Simulation summary

## CuMnHfSe$_{4}$ [Imma, no. 74]
hybrid DFT (HSE06) results
theoretical energy band gap: 0.00 eV

## Sr$_{3}$ONF(010) surface [Imm2, no. 44]
DFT (r2SCAN) results
surface ionization potential: 2.26 eV

## KTaO$_{3}$(110)/Mo(110) interface
r2SCAN+rVV10 results
remark: this method failed a lab check: a work of adhesion's change between two substrates
interfacial work of separation: 1.61 J/m²
effective work of adhesion min(W$_{sep}$, 2γ_metal): 1.61 J/m²
wetting angle θ: 121 °

## Hf$_{6}$CdAg$_{5}$ [Cmm2, no. 35]
hybrid DFT (HSE06) results
mean density of states in a window of roughly ±0.4 eV centred on E$_{F}$: 0.381 states/eV per atom

## HfTiSbP [P6$_{3}$mc, no. 186]
DFT (r2SCAN) results
color coordinate L*: 74
color coordinate a*: 2
b* value: 2
C* value in CIELAB color space: 2

## Th$_{3}$As$_{4}$ [I-43d, no. 220], neutral V$_{\mathrm{Th}}$, under thorium-rich conditions
r2SCAN+rVV10 results
unrelaxed defect formation energy: 7.36 eV
total magnetic moment change ΔM: 0.0 μB

## ScCu$_{2}$Si$_{3}$ [C2/m, no. 12]
DFT (r2SCAN) results
Cu–Si nearest-neighbor distance: 2.25 Å
Sc–Cu nearest-neighbor distance: 2.86 Å

## LaLuNb2O8 [I-4]
DFT (PBEsol) results
one-third of the trace of the high-frequency dielectric tensor: 4.913
static refractive index n(0) averaged over directions: 2.216
linear birefringence (e-ray index minus o-ray index): -0.065

## BaSrSn [Pnma, no. 62]
DFT (r2SCAN) results
average Bader charge of Ba: 1.16 e
average Bader charge of Sr: 1.26 e
average Bader charge of Sn: -2.42 e

## CoPtPdCu [F-43m]
DFT (PBEsol) results
atomic volume: 13.0 A^3/atom

## CaBiO2Cl [P21/m]
DFT (r2SCAN) results
non-SOC r2SCAN band gap: 4.00 eV

## Pt3Ga on InAlAs2(001)
DFT (r2SCAN) results
interfacial energy: -0.15 J/m²